| compound | space group | system | theory | remark | result | expt. |
|---|---|---|---|---|---|---|
| BaMgSnSb2 | Cmc21 | - | r2SCAN+rVV10 | - | square root of the per-axis mean-square displacement (MSD) of Ba at 0 K 0.043 Å; square root of the per-axis mean-square displacement (MSD) of Mg at 0 K 0.063 Å; square root of the per-axis mean-square displacement (MSD) of Sn at 0 K 0.045 Å; square root of the per-axis mean-square displacement (MSD) of Sb at 0 K 0.043 Å | - |
| In3AlPAs3 | R3m, No. 160 | +1.5% uniaxial strain along [1-100] | HSE06 | without LO-TO splitting | top zone-centre optical mode 365 cm^-1 | - |
| PrIr3B2 | P6/mmm, No. 191 | - | r2SCAN | - | reflectivity for light of wavelength 450 nm 46 %; reflectivity for light of wavelength 550 nm 55 %; reflectivity for light of wavelength 633 nm 57 %; reflectivity for light of wavelength 650 nm 56 % | - |
| WO3 | P-421m, No. 113 | - | HSE06 | - | calculated minimum direct band gap 2.451 eV | WO3 (P21/c): smallest direct gap = 3.5 eV (direct optical gap, photoelectrochemical) |
| Pd3Cu4Au | P4/mmm, No. 123 | - | r2SCAN | - | reflectivity for light of wavelength 450 nm 56 %; reflectivity for light of wavelength 550 nm 61 %; reflectivity for light of wavelength 633 nm 65 %; reflectivity for light of wavelength 650 nm 66 % | - |
| Mn2FeIr | I4/mmm, No. 139 | - | r2SCAN | - | cell volume per atom 13 Å3/atom | - |
| Cs2Pd2ThTe4 | C2/m, No. 12 | - | r2SCAN+rVV10 | - | minimum palladium–tellurium bond distance d_min 2.66 Å; minimum thorium–tellurium bond distance d_min 3.13 Å; minimum cesium–tellurium bond distance d_min 3.74 Å | - |
| C18H14N4 | P-1, No. 2 | - | r2SCAN+rVV10 | - | stiffness matrix element C44 4.9 GPa; stiffness matrix element C55 13.2 GPa; stiffness matrix element C66 12.3 GPa; stiffness matrix element C14 4.5 GPa; stiffness matrix element C15 7.4 GPa; stiffness matrix element C16 7.6 GPa | - |
| Sr2NbN3 | Cmc21 | - | r2SCAN | - | r2SCAN band gap without spin-orbit coupling 2.78 eV | - |
| Ac2NCl3 | Ibam, No. 72 | - | r2SCAN+rVV10 | - | minimum actinium–nitrogen bond distance d_min 2.44 Å; minimum actinium–chlorine bond distance d_min 3.03 Å | - |
| Sr2MgZn4Si3 | P-4m2 | - | r2SCAN | metallic, and in good metals electrons carry most of the heat | K/μ 1.34; P-wave velocity VP 5.31 km/s; transverse sound velocity 3.25 km/s; vm 3.59 km/s; T_Debye 395 K; minimum lattice contribution to the thermal conductivity 0.90 W m⁻¹ K⁻¹ | - |
| Sr3IrO5 | Pnnm, No. 58 | - | r2SCAN | - | volumetric mass density 6.76 g/cc; crystal binding energy relative to isolated atoms 5.33 eV per atom | - |
| germanium-tellurium-sulfur glass (19 at.% Ge, 43 at.% Te and 38 at.% S) | - | - | r2SCAN+rVV10 | a learned potential made the glass; the alloy has partly unmixed; this method failed its lab check; its conductivities tend to be low | thermal conductivity at 300 K from Allen-Feldman theory 0.146 W m⁻¹ K⁻¹; thermal diffusivity at 300 K 0.119 mm²/s | - |
| ThGeTe | I4/mmm, No. 139 | - | r2SCAN+rVV10 | - | calculated band gap Eg 0.0 eV | - |
| LaOF(101) (P4/nmm) with a Nd2O2Se(0001) (P-3m1) overlayer | - | - | r2SCAN+rVV10 | - | work of separation 2.00 J m⁻²; shortest distance across the interface 2.29 Å; interface dipole barrier -0.0690 eV | - |
| HfW2(110) (Fd-3m) with a Cs(110) (Im-3m) overlayer | - | - | r2SCAN+rVV10 | - | work of separation 1.00 J m⁻²; shortest distance across the interface 3.72 Å; CPD -2.09 eV | - |
| BaOsSbO6 | P312 | - | AM05 | - | total magnetic moment per atom 0.3 μ_B/atom | - |
| Ca3Ta3WN8 | R-3m, No. 166 | - | r2SCAN | - | imaginary part of the interband dielectric function at 3 eV 7.2; imaginary part of the interband dielectric function at 5 eV 4.0 | - |
| Ta2WTe2Se4 | P3m1 | - | r2SCAN+rVV10 | - | Ta 5d electron count per atom (filled states) 3.8; W 5d electron count per atom (filled states) 5.2; occupied W 5d band center relative to the Fermi level -2.32 eV; Te 5s electron count per atom (filled states) 1.8; occupied Te 5s band center relative to the Fermi level -11.23 eV; Te 5p electron count per atom (filled states) 4.1 | - |
| RbPuBr5 | C2/c, No. 15 | - | r2SCAN+rVV10 | - | distance to the convex hull 52 meV/atom; crystal binding energy relative to isolated atoms 3.40 eV per atom; volumetric mass density 4.91 g/cc; ΔHf (incl. SOC) -1.703 eV per atom | - |
| Rb3TlCr2O8 | P-3m1 | - | r2SCAN | - | distance to the convex hull 26 meV/atom; crystal binding energy relative to isolated atoms 4.40 eV per atom; volumetric mass density 4.33 g/cc; ΔHf (incl. SOC) -1.959 eV per atom | - |
| Ti2Ni2Sn | P42/mnm | - | r2SCAN | - | worst-axis ρ0λ 34.7 ×10⁻¹⁶ Ω m² | - |
| HgAlIO6 | P-31c, No. 163 | - | r2SCAN | - | in-plane (ab) hole effective mass 1.4 m_e; m*h,∥c 0.78 m_e | - |
| Tl2YBiS4 | P2/m | - | r2SCAN+rVV10 | - | Tl 6s electron count per atom (filled states) 1.9; DOS-weighted average of E − E_VBM over occupied Tl 6s states -4.52 eV; Tl 6p electron count per atom (filled states) 0.9; Y 4d electron count per atom (filled states) 1.7; Bi 6s electron count per atom (filled states) 2.0; DOS-weighted average of E − E_VBM over occupied Bi 6s states -10.15 eV | - |